DFT results

Within DFT-PBEsol, orthorhombic Sr₂Co₃O₅ in Cmmm (remark: another spin order may be lower) is found to have a net moment of 4.15 μB/formula unit. monoclinic ZnSbO₂F in P2₁ was studied in HSE06+D3, where its net moment equals 0.00 μB/formula unit. Within DFT (r2SCAN), hexagonal PaRh₆SbAs₃ in P-6m2 is found to have a net moment of 0.00 μB/formula unit. tetragonal MnPd₄Cu₃ in P4/mmm was studied in DFT (r2SCAN) (remark: other calculations of this phase find no net moment), where its net moment equals 4.70 μB/formula unit. Within DFT-PBEsol, PtGaAl in F-43m is found to have a net moment of 0.00 μB/formula unit. Within DFT (r2SCAN), AgGa31Sb8As24 in R3m is found to have a net moment of 0.00 μB/formula unit. Within revPBE, monoclinic Fe₃Ni₃C₂ in C2 (remark: another spin order may be lower) is found to have a net moment of 6.21 μB/formula unit. Within LAK, B2 ZrRu in Pm-3m is found to have a net moment of 0.00 μB/formula unit. Within r2SCAN+U, cubic KWO₃ in Pm-3m is found to have a net moment of 0.00 μB/formula unit. orthorhombic Cs₄PuCl₆ in Cmce was studied in r2SCAN+U, where its net moment equals 6.00 μB/formula unit. hexagonal Pd₈Se in P-62m was studied in DFT (r2SCAN), where its net moment equals 1.16 μB/formula unit. orthorhombic CaNi₂O₃(O₂) in Pmmn was studied in r2SCAN+U, where its net moment equals 0.00 μB/formula unit. Within DFT (r2SCAN), L12 NbIr₃ is found to have a net moment of 0.00 μB/formula unit. tetragonal cadmium orthosilicate in I-42d was studied in DFT-PBE, where its net moment equals 0.00 μB/formula unit. Within AM05+SOC, hexagonal CeCuGe in P6₃/mmc is found to have a net moment of 0.85 μB/formula unit. Within r2SCAN+rVV10, hexagonal TlRh₂SbO₆ in P6₃/m is found to have a net moment of 0.00 μB/formula unit. tetragonal Cs₂Eu₂PAs in P4mm was studied in MGGAC (remark: another spin order may be lower), where its net moment equals 14.00 μB/formula unit. Within DFT (r2SCAN), Rb3TcO3 in Cmcm is found to have a net moment of 0.00 μB/formula unit. Rh2TiAl in I4/mmm was studied in DFT (r2SCAN), where its net moment equals 0.00 μB/formula unit. Within DFT-PBE, Ni5Au8Ag2 in Pnnm is found to have a net moment of 0.10 μB/formula unit. rhombohedral Cs₂ZnNiF₆ in R-3m was studied in r2SCAN+U, where its net moment equals 0.00 μB/formula unit. tetragonal Cr₂NiRu in P4/mmm was studied in DFT (r2SCAN), where its net moment equals 0.00 μB/formula unit. monoclinic TaXe₁₅N₁₆H₁₆O₄₈F₃₂ in Cm was studied in r2SCAN+D4 (remark: the magnetic order is undecided), where its net moment equals 1.00 μB/formula unit. Within r2SCAN+rVV10, tetragonal Na₄Al₃BS₈ in P-4 is found to have a net moment of 0.00 μB/formula unit.